Simulation summary

crystal; symmetry; method; result
InSiS3; P-31m; r²SCAN+D4; "unit-cell volume (10 atoms) 219.6 Å³; volume per atom 21.96 Å³"
monoclinic Tl3Ce2NdS6; C2/m, no. 12; r²SCAN+rVV10; "unit-cell volume 671.3 Å³; number of atoms in the cell 24"
rock-salt EuTe; Fm-3m, no. 225; DFT (r2SCAN); "unit-cell volume 282.5 Å³; number of atoms in the cell 8; volume per atom 35.31 Å³"
hexagonal ZnMoN2; P6_3mc, no. 186; DFT (PBEsol); "unit-cell volume (Z = 2) 82.83 Å³; volume per atom 10.35 Å³"
tetragonal LaYSc2Zn2In2; P-4m2, no. 115; hybrid DFT (HSE06); "unit-cell volume (Z = 1) 193.4 Å³; volume per atom 24.17 Å³"
trigonal In2Al4N3Sb3; P3m1, no. 156; DFT (r2SCAN); "unit-cell volume (Z = 1) 227.9 Å³; volume per atom 19.00 Å³"
Th2OsAg; P21/m; DFT (r2SCAN); "unit-cell volume 203.2 Å³; number of atoms in the cell 8; volume per atom 25.40 Å³"
tetragonal YAl4N5; I4/m, no. 87; DFT (PBE); "unit-cell volume 198.8 Å³; number of atoms in the cell 20"
PbMg2SeTe2; Imm2; DFT-LDA; unit-cell volume (Z = 2) 414.0 Å³
cubic LaLi5; F-43m, no. 216; BEEF-vdW; "unit-cell volume 543.3 Å³; number of atoms in the cell 24; volume per atom 22.64 Å³"
tetragonal LaCo4B4; P4_2/n, no. 86; DFT (r2SCAN); "unit-cell volume 189.3 Å³; number of atoms in the cell 18; volume per atom 10.52 Å³"
hexagonal SrAl; P6_3/mmc, no. 194; PET-MAD-S 1.6 (machine-learned potential); unit-cell volume (Z = 4) 296.4 Å³
cubic TiRh7; Fm-3m, no. 225; DFT-LDA; "unit-cell volume 428.1 Å³; number of formula units Z 4"
cotunnite (PbCl2); Pnma, no. 62; DFT (PBEsol); "unit-cell volume 306.6 Å³; number of atoms in the cell 12"
cubic RbKPd2F6; Fm-3m, no. 225; DFT (r2SCAN); unit-cell volume (40 atoms) 628.4 Å³
trigonal Hf2W2AlC3; P-3m1, no. 164; DFT (r2SCAN); "unit-cell volume 211.4 Å³; number of atoms in the cell 16"
tetragonal CoBr2; I-42d, no. 122; r²SCAN+rVV10; "unit-cell volume (Z = 4) 334.4 Å³; volume per atom 27.87 Å³"
Cd4ZnSeS4; Cm; DFT (PBEsol); "unit-cell volume (20 atoms) 480.4 Å³; volume per atom 24.02 Å³"
Be3Al2Si6O18; P6/mcc; revPBE; "unit-cell volume (Z = 2) 705.9 Å³; volume per atom 12.17 Å³"
ZnTe; P6422; DFT (PBE); unit-cell volume (6 atoms) 159.7 Å³
rhombohedral LaInSe3; R3m, no. 160; r²SCAN+D3(BJ); "unit-cell volume (hexagonal axes) 466.1 Å³; number of atoms in the cell 15; volume per atom 31.08 Å³"
orthorhombic ScTi2In3; Cmmm, no. 65; DFT (PBEsol); unit-cell volume (12 atoms) 233.1 Å³
trigonal La2Au6Tl; P-3m1, no. 164; vdW-DF3-opt2; "unit-cell volume 205.6 Å³; number of formula units Z 1; volume per atom 22.85 Å³"
monoclinic BiSbSe3; C2/m, no. 12; DFT-LDA; "unit-cell volume 521.9 Å³; number of formula units Z 4"
monoclinic LuCuSe2; C2/m, no. 12; DFT-LDA; unit-cell volume (Z = 4) 328.4 Å³
double perovskite Mn2CrSbO6; -; r²SCAN+U; "unit-cell volume 212.8 Å³; number of atoms in the cell 20"
cubic TaRhNi4; F-43m, no. 216; r²SCAN+rVV10; "unit-cell volume 283.2 Å³; number of formula units Z 4; volume per atom 11.80 Å³"
Bi4ZrSi5O18; Pm; DFT (r2SCAN); "unit-cell volume (Z = 1) 397.0 Å³; volume per atom 14.18 Å³"
In5Ga3As8; C2/m; hybrid DFT (HSE06); "unit-cell volume 685.4 Å³; number of formula units Z 2"
triclinic Zr48IrSi15; P1, no. 1; DFT (r2SCAN); "unit-cell volume 1325 Å³; number of formula units Z 1"
orthorhombic NbNiAl; Amm2, no. 38; DFT (r2SCAN); "unit-cell volume 337.7 Å³; number of formula units Z 8; volume per atom 14.07 Å³"
cubic Sr2HgTl; Fm-3m, no. 225; r²SCAN+rVV10; unit-cell volume (Z = 4) 506.2 Å³